Computed values

C14H26CdN2O14S2 (P-1, #2) by r2SCAN with spin–orbit coupling → SOC-induced valence-band spin splitting 0.00 meV, valence-band spin-splitting coefficient α 0.00 eV Å, conduction band spin-splitting energy 0.00 meV, CB spin-splitting coefficient α 0.00 eV Å
Li(NH3)2NH2 (C2221, #20) by r2SCAN with spin–orbit coupling → SOC-induced valence-band spin splitting 0.00 meV, conduction band spin-splitting energy 0.00 meV
LaAgOTe (P4/nmm) by r2SCAN with spin–orbit coupling → SOC-induced valence-band spin splitting 0.00 meV, valence-band spin-splitting coefficient α 0.00 eV Å, conduction band spin-splitting energy 0.00 meV, CB spin-splitting coefficient α 0.00 eV Å
ScInTeO6 (P-31c) by r2SCAN with spin–orbit coupling → SOC-induced valence-band spin splitting 0.00 meV, valence-band spin-splitting coefficient α 0.00 eV Å, conduction band spin-splitting energy 0.00 meV, CB spin-splitting coefficient α 0.00 eV Å
Al4(PO4)3(OH)3 (C2/c, #15) by r2SCAN with spin–orbit coupling → SOC-induced valence-band spin splitting 0.00 meV, valence-band spin-splitting coefficient α 0.00 eV Å, conduction band spin-splitting energy 0.00 meV, CB spin-splitting coefficient α 0.00 eV Å
Na2SrZn2S4 (C2/m, #12) by r2SCAN with spin–orbit coupling → SOC-induced valence-band spin splitting 0.00 meV, valence-band spin-splitting coefficient α 0.00 eV Å, conduction band spin-splitting energy 0.00 meV, CB spin-splitting coefficient α 0.00 eV Å
Na3SiH7 (C2/m, #12) by r2SCAN with spin–orbit coupling → SOC-induced valence-band spin splitting 0.00 meV, valence-band spin-splitting coefficient α 0.00 eV Å, conduction band spin-splitting energy 0.00 meV, CB spin-splitting coefficient α 0.00 eV Å
Li4Mo5O17 (P-1) by r2SCAN with spin–orbit coupling → SOC-induced valence-band spin splitting 0.00 meV, valence-band spin-splitting coefficient α 0.00 eV Å, conduction band spin-splitting energy 0.00 meV, CB spin-splitting coefficient α 0.00 eV Å
Cs3RbAu6S5 (P31m, #157) by r2SCAN with spin–orbit coupling → SOC-induced valence-band spin splitting 0.00 meV, valence-band spin-splitting coefficient α 0.07 eV Å, conduction band spin-splitting energy 1 meV
BaCdAsI (R-3m) by r2SCAN with spin–orbit coupling → SOC-induced valence-band spin splitting 0.00 meV, valence-band spin-splitting coefficient α 0.00 eV Å, conduction band spin-splitting energy 0.00 meV, CB spin-splitting coefficient α 0.00 eV Å
LiCaNb2O6F (I-4m2, #119) by r2SCAN with spin–orbit coupling → SOC-induced valence-band spin splitting 0.00 meV, conduction band spin-splitting energy 0.00 meV
C5H6AgClN2O4 (P-1, #2) by r2SCAN with spin–orbit coupling → SOC-induced valence-band spin splitting 0.00 meV, valence-band spin-splitting coefficient α 0.00 eV Å, conduction band spin-splitting energy 0.00 meV, CB spin-splitting coefficient α 0.00 eV Å